First-principles data

hexagonal Ti₂IrAl₃ in P6₃/mmc, No. 194 by DFT-r2SCAN => net magnetic moment μ 0.39 μ_B/atom
tetragonal Be₂BPN₄ in I4̄, No. 82 by r2SCANh => net magnetic moment μ 0.00 μ_B/atom
Li2PaPuCl8 in P-1 by r2SCAN+U => net magnetic moment μ 0.58 μ_B/atom
monoclinic Rb₂PbNp₂Se₆ in C2/m, No. 12 by r2SCAN+rVV10 => net magnetic moment μ 0.00 μ_B/atom
orthorhombic Nb₆VAl in Cmmm, No. 65 by DFT-r2SCAN => net magnetic moment μ 0.17 μ_B/atom
LaYMnRh2 in Pmmm, 1 + 1 superlattice by DFT-r2SCAN => net magnetic moment μ 0.84 μ_B/atom
tetragonal SrRhAl in P4/nmm, No. 129 by DFT-r2SCAN => net magnetic moment μ 0.00 μ_B/atom
Zr2Fe2Al in Immm by DFT-r2SCAN => net magnetic moment μ 0.00 μ_B/atom
MnRh2Pt8 in C2/m by DFT-r2SCAN => net magnetic moment μ 0.00 μ_B/atom
hexagonal LaFe₂H₆ in P6/mmm, No. 191 by DFT-r2SCAN => net magnetic moment μ 0.00 μ_B/atom
trigonal Sn₂Sb₂Te₅ in P3̄m1, No. 164 by DFT (LDA) => net magnetic moment μ 0.00 μ_B/atom
rhombohedral RbIrF₆ in R3̄m, No. 166 by HSEsol => net magnetic moment μ 0.25 μ_B/atom
cubic Ra₂NiCl₆ in Fm3̄m, No. 225 by r2SCAN+U+rVV10 => net magnetic moment μ 0.00 μ_B/atom
Mg2Rh in I4/mmm by optB86b-vdW => net magnetic moment μ 0.00 μ_B/atom
tetragonal MnPt₁₂In₃ in P4/mmm, No. 123 by DFT-r2SCAN (remark: the magnetic order is undecided) => net magnetic moment μ 0.28 μ_B/atom
tetragonal CuGaMoO₅ in P4/nmm, No. 129 by DFT-r2SCAN => net magnetic moment μ 0.00 μ_B/atom